DFT results

| Formula | Space group | Method | Remark | Total magnetic moment [μB per formula unit] |
|---|---|---|---|---|
| monoclinic WTeO6 | P2_1/c | r2SCAN | - | 0.00 |
| hexagonal SrBe3O4 | P-62c | r2SCANh | - | 0.00 |
| Ba2Fe2OS2F2 | I4/mmm | r2SCAN | - | 0.00 |
| tetragonal CeRu2Sb2 | I4/mmm | r2SCAN | another spin order may be lower | 1.07 |
| FeCo4Ni2Pd | Pm | PBEsol | another spin order may be lower | 10.96 |
| trigonal LiNb2O4 | P-3m1 | r2SCAN | - | 0.00 |
| orthorhombic SrNbWO6 | Amm2 | r2SCAN | the magnetic order is undecided | 0.42 |
| triclinic NiMn2VO6 | P1 | r2SCAN+rVV10 | - | 5.0 |
| tetragonal Cu2MnSiSe4 | I-42m | r2SCAN+rVV10 | - | 0.00 |
| hexagonal Lu4C2PI | P-6m2 | r2SCAN+rVV10 | - | 0.00 |
| inverse spinel magnesium ferrite | P4_122 | r2SCAN+U | - | 0.00 |
| Fe12O13 | P1 | r2SCAN+U | - | 0.00 |
| trigonal TiVS2Se2 | P-3m1 | rMS-RPBEl | another spin order may be lower | 1.03 |
| L12 Fe3Pt | Pm-3m | PBE | - | 8.52 |
| Ti11Mo10Al59 | C2/m | r2SCAN | - | 0.00 |
| orthorhombic Au4PCl | Cmcm | r2SCAN+rVV10 | - | 0.00 |
| orthorhombic Mn3Pt2Ni5 | Pmmm | LDA | another spin order may be lower | 12.82 |
| MnIn8(PF6)7F6 | P1 | r2SCAN | the magnetic order is undecided | 2.00 |
| lithium niobite (LiNbO2) | - | r2SCAN | - | 0.00 |
| monoclinic Li2Hg2IrO6 | C2/m | r2SCAN | - | 1.00 |
| BaGaSiH | P3m1 | r2SCAN | - | 0.00 |
| YPd2In | Fm-3m | r2SCAN | - | 0.00 |
| orthorhombic TaFe2B4 | Immm | LAK | other calculations of this phase find no net moment | 4.32 |
| tetragonal Zr2Co | I4/mcm | PBE | - | 0.00 |